crystal  method  work of separation [J/m²]  shortest distance across [Å]  contact potential [eV]
LiPd (10-10) (P-6m2)/Ru2Si (001) (Pnma) stack  r2SCAN+rVV10  3.77  2.50  -0.05